DFT results

At the DFT (r2SCAN) level, Tl2MgPu3O12 in C2/m shows a b-axis hole mass m$_{h}$,b of 2.4 m0.
At the DFT (r2SCAN) level, tetragonal YTeF in No. 129 shows a hole eff. mass (ab plane) of 0.35 m0 and a c-axis hole effective mass of 12 m0.
At the DFT (r2SCAN) level, TlAlTiO4 in Imm2 shows an a-axis hole mass m$_{h}$,a of 4.1 m0, a b-axis hole mass m$_{h}$,b of 8.1 m0 and a c-axis hole effective mass of 46 m0.
At the r2SCAN+rVV10 level, orthorhombic LaRb$_{5}$O$_{4}$ in No. 59 shows a c-axis hole effective mass of 2.8 m0, an a-axis hole mass m$_{h}$,a of 4.0 m0 and a b-axis hole mass m$_{h}$,b of 4.7 m0.
According to DFT (r2SCAN), monoclinic IrCdSr$_{2}$O$_{6}$ in No. 12 has a hole effective mass m$_{h}$* at 23° from the (001) normal of 1.9 m0, a b-axis hole mass m$_{h}$,b of 2.0 m0 and an effective mass of holes in a direction inclined at 3° to [10$\bar{1}$] of 2.9 m0.
At the r2SCAN+rVV10 level, Na3AlSe3 in P21/c shows an effective mass of holes in a direction inclined at 15° to [10$\bar{1}$] of 1.4 m0, an effective mass of holes in a direction inclined at 26° to [101] of 2.7 m0 and a b-axis hole mass m$_{h}$,b of 4.9 m0.
According to r2SCAN+rVV10, C24H22Mn3N28 in C2 has a hole effective mass m$_{h}$* at 7° from [100] of 18 m0 and a b-axis hole mass m$_{h}$,b of 48 m0.
At the r2SCAN+rVV10 level, monoclinic Ba$_{4}$Te$_{3}$F$_{2}$ in No. 12 shows a hole eff. mass (12° from bc-plane normal) of 0.40 m0, a b-axis hole mass m$_{h}$,b of 1.5 m0 and a hole effective mass at 12° from the c axis of 8.6 m0.
According to r2SCAN+rVV10, monoclinic MoNa$_{2}$S$_{4}$ in No. 11 has a b-axis hole mass m$_{h}$,b of 0.80 m0, a hole effective mass m$_{h}$* at 16° from [100] of 2.0 m0 and a hole effective mass m$_{h}$* at 16° from the (001) normal of 4.5 m0.
At the r2SCAN+rVV10 level, monoclinic PuHg$_{3}$S$_{2}$Cl$_{6}$ in No. 12 shows an effective mass of holes in a direction inclined at 25° to [101] of 1.2 m0, a b-axis hole mass m$_{h}$,b of 3.4 m0 and an effective mass of holes in a direction inclined at 21° to [10$\bar{1}$] of 4.0 m0.
At the DFT (r2SCAN) level, trigonal K$_{3}$AgS$_{2}$O$_{8}$ in No. 164 shows a hole eff. mass (ab plane) of 4.3 m0 and a c-axis hole effective mass of 6.8 m0.
According to DFT (r2SCAN), rhombohedral PaDy$_{3}$Na$_{3}$S$_{8}$ in No. 166 has a hole eff. mass (ab plane) of 38 m0.
At the DFT (r2SCAN) level, hexagonal ZnS in No. 186 shows a hole eff. mass (ab plane) of 1.1 m0 and a c-axis hole effective mass of 1.6 m0. Experiment gives ZnS (hexagonal) a hole mass of 0.49 m_e (in the basal plane, heavy hole). Experiment gives ZnS (wurtzite, P63mc) a hole mass of 1.4 m_e (along c).
According to r2SCAN+U, monoclinic NiCd$_{2}$TeO$_{6}$ in No. 14 has a b-axis hole mass m$_{h}$,b of 2.3 m0, a hole effective mass m$_{h}$* at 4° from [100] of 2.4 m0 and a hole effective mass m$_{h}$* at 4° from the (001) normal of 7.7 m0.
According to r2SCAN+rVV10, Al2LiKCl8 in R-3, No. 148 has a hole eff. mass (ab plane) of 10 m0 and a c-axis hole effective mass of 6.3 m0.
According to r2SCAN+U, orthorhombic Cs$_{3}$VCl$_{6}$·4H$_{2}$O in No. 71 has a b-axis hole mass m$_{h}$,b of 8.4 m0 and an a-axis hole mass m$_{h}$,a of 25 m0.
At the r2SCAN+rVV10 level, trigonal La$_{2}$SiAt$_{2}$ in No. 164 shows a hole eff. mass (ab plane) of 0.78 m0 and a c-axis hole effective mass of 10 m0.
At the r2SCAN+rVV10 level, triclinic CuC$_{3}$N$_{7}$H$_{4}$ in No. 2 shows a hole mass m$_{h}$ at 17° off the b-axis of 1.6 m0 and a hole eff. mass (21° from bc-plane normal) of 4.8 m0.
According to r2SCAN+rVV10, tetragonal RuTlCsO$_{4}$ in No. 82 has a hole eff. mass (ab plane) of 8.6 m0 and a c-axis hole effective mass of 37 m0.
At the r2SCAN+rVV10 level, Ag2PbNpBr8 in #2 shows an effective mass of holes in a direction inclined at 17° to [1$\bar{1}$0] of 0.76 m0, a hole effective mass m$_{h}$* at 20° from the (001) normal of 0.92 m0 and an effective mass of holes in a direction inclined at 11° to [110] of 14 m0.
According to DFT (r2SCAN), monoclinic YK$_{3}$F$_{6}$ in No. 14 has an effective hole mass along the ab-plane normal of 14 m0 and a b-axis hole mass m$_{h}$,b of 30 m0.
According to DFT (r2SCAN), orthorhombic AlTl$_{2}$F$_{5}$ in No. 63 has a c-axis hole effective mass of 0.50 m0, a b-axis hole mass m$_{h}$,b of 2.5 m0 and an a-axis hole mass m$_{h}$,a of 2.5 m0.
According to DFT (r2SCAN), rhombohedral Cr$_{8}$FeZn$_{3}$Se$_{16}$ in No. 160 has a hole eff. mass (ab plane) of 3.3 m0 and a c-axis hole effective mass of 3.7 m0.
According to r2SCAN+U, orthorhombic FeCu$_{3}$O$_{6}$ in No. 65 has a c-axis hole effective mass of 1.6 m0, an a-axis hole mass m$_{h}$,a of 1.8 m0 and a b-axis hole mass m$_{h}$,b of 2.2 m0.